Calculated properties

| Formula | Space group | Method | Remark | Total magnetic moment [μB/formula unit] |
|---|---|---|---|---|
| lithium gallium telluride (LiGaTe2) | Pna21, #33 | r²SCAN+D4 | - | 0.00 |
| Ba4GaSi3 | Pmm2, #25 | r2SCAN | - | 0.44 |
| Ni5Pt | P-6m2, #187 | PBEsol | another spin order may be lower | 3.69 |
| BaCu2Sn2 | C2/m, #12 | r²SCAN+rVV10 | - | 0.00 |
| HfS8Ti2V | P2, #3 | AM05 | another spin order may be lower | 1.00 |
| Cl4In3O4V | Fmm2, #42 | HSE06+D3(BJ) | another spin order may be lower | 2.00 |
| CoRu2Sn | Pm-3m, #221 | optB88-vdW | another spin order may be lower | 2.48 |
| CoGeTe | P21/c, #14 | r²SCAN+rVV10 | - | 0.00 |
| AgY2 | I4/mmm, #139 | r2SCAN | - | 0.00 |
| CeSnTe4Tl2 | P2/m, #10 | r²SCAN+rVV10 | - | 0.00 |
| H2N2Ta | R-3m, #166 | vdW-DF-cx | - | 0.00 |
| Ca3Co3B4O12 | R3 | r2SCAN | another spin order may be lower | 2.99 |
| LiCuO2 | P21/c | r²SCAN+U+rVV10 | - | 0.00 |
| La3CuSiSe7 | P63 | r²SCAN+rVV10 | - | 0.00 |
| CsH5LaRh | P4/nmm, #129 | r2SCAN | - | 0.00 |
| Pt3S4 | Fmmm, #69 | r²SCAN+rVV10 | - | 0.00 |
| Cd3Cu2Ge2S8 | P-4, #81 | r2SCAN | - | 0.00 |
| Ho2Pt | Pnma | r2SCAN | 4f moments left out | 0.00 |
| CoCuAs | P4/nmm | PBEsol | - | 0.11 |
| Se5V2 | C2/c, #15 | LDA | another spin order may be lower | 1.05 |
| Cs2WO4 | Pnma | r2SCAN | - | 0.00 |
| CoFe9Pd2 | P4/mmm, #123 | r2SCAN | another spin order may be lower | 27.68 |
| potassium difluoroiodate (KIO2F2) | P21, #4 | r²SCAN+rVV10 | - | 0.00 |
| Co3FeHf2Ni3 | P1, #1 | PBEsol | another spin order may be lower | 4.74 |